r²SCAN predicts that MoRh3Al2 in P4/mmm has a distance between the nearest rhodium and aluminum atoms of 2.55 Å and a distance between the nearest molybdenum and rhodium atoms of 2.76 Å.
r²SCAN gives Zr2Ti4Zn3N3 in C2/c, monoclinic an EFG Vzz (Zr) of 4.52 ×10²¹ V/m², an electric field gradient asymmetry η at the zirconium nucleus of 0.33, an absolute value of the nuclear quadrupole coupling constant of zirconium of 19.2 MHz and a highest-frequency Zr NQR line of 5.65 MHz.
r²SCAN gives Ba3MgSi2O8 in P-3 (at 300 K) an intragranular κ_lat along the a axis (grain size 100 nm) of 0.97 W/m·K, a κL ∥ b (within one 100 nm grain) of 0.97 W/m·K and an intragrain lattice thermal conductivity along c for a grain size of 100 nm of 1.1 W/m·K.
r²SCAN gives trisilver arsenide (Ag3As) in Pm-3m, cubic a volume-specific absorption cross-section σ_abs/V of a small sphere in H₂O (400–700 nm) of 23 μm²/μm³ and a volume-specific absorption cross-section σ_abs/V of a small sphere in H₂O (700–1350 nm) of 6.6 μm²/μm³.
DD-RSH-CAM predicts that a Va_As center in Cd2GeSiAs4 in I-4, tetragonal (remark: further charges may be stable) has a (-1/+1) CTL above the VBM of 0.42 eV and a (-1/+1) CTL below the CBM of 0.68 eV.
r2SCAN+rVV10 gives Mg2SiSe4 in I-42m, tetragonal (calculated at 600 K) an a-axis lattice thermal conductivity of 1.8 W/m·K, a κph ∥ b of 1.8 W/m·K and a c-axis lattice thermal conductivity of 2.5 W/m·K.
r2SCAN+rVV10 gives a NbP(001)/BaAgSb(10-10) stack a shortest interatomic distance across the interface of 2.76 Å.
r²SCAN predicts that the (001) face of CuTaS3 in Pnma, orthorhombic has a γ_surf of 0.18 J m-2.
r2SCAN+rVV10 gives K2ZnTe2 in Ibam, orthorhombic a CBM effective mass of 0.85 m_e.
r2SCAN+rVV10 gives NaAg2SbS4 in I-42m, tetragonal an electron occupation of the 4d subshell per silver atom of 9.8, a VBM-referenced center of mass of the occupied Ag 4d partial DOS of -2.99 eV, an electron occupation of the 5s subshell per antimony atom of 1.4, a VBM-referenced center of mass of the occupied Sb 5s partial DOS of -11.02 eV, an electron occupation of the 5p subshell per antimony atom of 2.5 and an electron occupation of the 3p subshell per sulfur atom of 4.8.
r²SCAN gives YNiZn3 in P21/m an absorptive part of the interband relative permittivity at 0.5 eV of 110, an absorptive part of the interband relative permittivity at 0.75 eV of 65, an absorptive part of the interband relative permittivity at 1 eV of 42, an absorptive part of the interband relative permittivity at 1.25 eV of 30, an absorptive part of the interband relative permittivity at 1.5 eV of 20 and an absorptive part of the interband relative permittivity at 2 eV of 13.
r²SCAN gives AgGeF3 in Pbca, orthorhombic a cell volume per atom of 17.0 A^3/atom.
HSE06 + spin-orbit coupling gives electron carriers in CaB2S4 in Cccm, orthorhombic a Seebeck coefficient at 300 K and a carrier concentration of 1e+18 cm⁻³ of -425 uV/K, a Seebeck coefficient at 300 K and a carrier concentration of 1e+19 cm⁻³ of -233 uV/K and a Seebeck coefficient at 300 K and a carrier concentration of 1e+20 cm⁻³ of -79 uV/K.
r2SCAN+rVV10 gives Tl2ZrBr4Cl2 in C2/m, monoclinic an EFG Vzz (Br) of 7.85 ×10²¹ V/m², an electric field gradient asymmetry η at the bromine nucleus of 0.64, an absolute value of the nuclear quadrupole coupling constant of bromine of 58.6 MHz, a highest-frequency Br NQR line of 31.3 MHz, an EFG Vzz (Cl) of 3.21 ×10²¹ V/m² and an electric field gradient asymmetry η at the chlorine nucleus of 0.06.
r2SCAN+rVV10 gives a FeCo(110)/CsH(110) stack (remark: this method failed a lab check: work of separation) a W_sep of 1.28 J m-2.
r²SCAN predicts that ScCoSb in F-43m, cubic has a B0 of 94 GPa.